Crystal; Symmetry; Method; Result
CoSc2SnO6; R3, #146; r2SCAN+U; "energy above hull 44 meV/atom; density 5.21 g/cm³; formation energy with spin-orbit coupling -2.764 eV/atom"
CdBe4Te5; I-4m2, #119; r2SCAN+rVV10; "field gradient Vzz (Cd) -7.13 ×10²¹ V/m²; field gradient's asymmetry (Cd) 0.00"